Formula  Space group  Case  Functional  Remark  Result
Mn1 O1 Se6 Y4  P63mc  300 K  r2SCAN  -  lattice thermal conductivity 0.66 W/(m K); isotopically pure lattice thermal conductivity 0.66 W/(m K); lattice thermal conductivity in 100 nm grains 0.59 W/(m K); lattice thermal diffusivity 0.37 mm²/s; isochoric heat capacity 1.79 MJ/(m³ K); heat capacity weighted anharmonic linewidth percent of frequency 6.6
Be1 Cd3 O4  Pmn21  300 K  r2SCAN  -  lattice thermal conductivity (a) 4.9 W/(m K); lattice thermal conductivity (b) 3.8 W/(m K); lattice thermal conductivity (c) 5.8 W/(m K)
zinc hexafluorostannate  R-3  600 K  r2SCAN  -  lattice thermal conductivity 2.6 W/(m K); isotopically pure lattice thermal conductivity 2.6 W/(m K); lattice thermal conductivity in 100 nm grains 2.4 W/(m K); lattice thermal diffusivity 0.89 mm²/s; isochoric heat capacity 2.97 MJ/(m³ K); heat capacity weighted anharmonic linewidth percent of frequency 7.5
As1 In1 S1  P21/m  300 K  r2SCAN+rVV10  -  lattice thermal conductivity (a) 1.6 W/(m K); lattice thermal conductivity (b) 2.0 W/(m K); lattice thermal conductivity (c) 0.89 W/(m K)
Ag1 O6 Pt1 Sr2  P21/c  300 K  r2SCAN  -  lattice thermal conductivity (a) 2.2 W/(m K); lattice thermal conductivity (b) 2.3 W/(m K); lattice thermal conductivity (c) 2.6 W/(m K)
ZnZrNb2O8  P2  at 600 K  r2SCAN  -  lattice thermal conductivity 2.1 W/(m K); isotopically pure lattice thermal conductivity 2.1 W/(m K); lattice thermal conductivity in 100 nm grains 2.0 W/(m K); lattice thermal diffusivity 0.64 mm²/s; isochoric heat capacity 3.29 MJ/(m³ K); heat capacity weighted anharmonic linewidth percent of frequency 7.0
Gd5 O12 V2  C2  300 K  r2SCAN+U  -  lattice thermal conductivity 6.6 W/(m K); isotopically pure lattice thermal conductivity 6.6 W/(m K); lattice thermal conductivity in 100 nm grains 3.9 W/(m K); lattice thermal diffusivity 2.7 mm²/s; isochoric heat capacity 2.46 MJ/(m³ K); heat capacity weighted anharmonic linewidth percent of frequency 2.2
Ba3 S4 Sr1  Cmmm  300 K  r2SCAN+rVV10  -  lattice thermal conductivity 5.4 W/(m K); isotopically pure lattice thermal conductivity 5.4 W/(m K); lattice thermal conductivity in 100 nm grains 2.8 W/(m K); lattice thermal diffusivity 4.2 mm²/s; isochoric heat capacity 1.27 MJ/(m³ K); heat capacity weighted anharmonic linewidth percent of frequency 2.1
Zn2FeSbO6  R3  at 600 K  r2SCAN+U  -  lattice thermal conductivity 3.0 W/(m K); isotopically pure lattice thermal conductivity 3.0 W/(m K); lattice thermal conductivity in 100 nm grains 2.4 W/(m K); lattice thermal diffusivity 0.83 mm²/s; isochoric heat capacity 3.62 MJ/(m³ K); heat capacity weighted anharmonic linewidth percent of frequency 5.8
HfZr3O8  P-1  at 300 K  r2SCAN  -  lattice thermal conductivity 8.5 W/(m K); isotopically pure lattice thermal conductivity 8.5 W/(m K); lattice thermal conductivity in 100 nm grains 5.8 W/(m K); lattice thermal diffusivity 3.2 mm²/s; isochoric heat capacity 2.67 MJ/(m³ K); heat capacity weighted anharmonic linewidth percent of frequency 1.6
B1 Ba2 Cl17 Zr6  I4/m  600 K  r2SCAN+rVV10  -  lattice thermal conductivity (a) 0.40 W/(m K); lattice thermal conductivity (b) 0.40 W/(m K); lattice thermal conductivity (c) 0.51 W/(m K)
Li2BaMg(PO4)2  P-3  at 600 K  r2SCAN  -  lattice thermal conductivity 1.8 W/(m K); isotopically pure lattice thermal conductivity 1.8 W/(m K); lattice thermal conductivity in 100 nm grains 1.6 W/(m K); lattice thermal diffusivity 0.55 mm²/s; isochoric heat capacity 3.27 MJ/(m³ K); heat capacity weighted anharmonic linewidth percent of frequency 7.6
potassium thiotellurite  P21/c  300 K  r2SCAN+rVV10  -  lattice thermal conductivity (a) 1.1 W/(m K); lattice thermal conductivity (b) 0.59 W/(m K); lattice thermal conductivity (c) 0.84 W/(m K)
Bi2 Ca1 Te4  R-3m  300 K  r2SCAN+rVV10  -  lattice thermal conductivity 2.1 W/(m K); isotopically pure lattice thermal conductivity 2.1 W/(m K); lattice thermal conductivity in 100 nm grains 1.5 W/(m K); lattice thermal diffusivity 1.8 mm²/s; isochoric heat capacity 1.18 MJ/(m³ K); heat capacity weighted anharmonic linewidth percent of frequency 1.7
Bi1 O3 Y1  Pnma  600 K  r2SCAN  -  lattice thermal conductivity 2.5 W/(m K); isotopically pure lattice thermal conductivity 2.5 W/(m K); lattice thermal conductivity in 100 nm grains 2.0 W/(m K); lattice thermal diffusivity 0.95 mm²/s; isochoric heat capacity 2.63 MJ/(m³ K); heat capacity weighted anharmonic linewidth percent of frequency 5.2
L12 TiPt3  Pm-3m  at 600 K  r2SCAN  metallic, and in good metals electrons carry most of the heat; by r2SCAN, their part is 51 W/(m K) at 300 K; the lattice part leaves out scattering by electrons, so may be too high  lattice thermal conductivity 2.9 W/(m K); isotopically pure lattice thermal conductivity 2.9 W/(m K); lattice thermal conductivity in 100 nm grains 2.5 W/(m K); lattice thermal diffusivity 1.1 mm²/s; isochoric heat capacity 2.72 MJ/(m³ K); heat capacity weighted anharmonic linewidth percent of frequency 3.0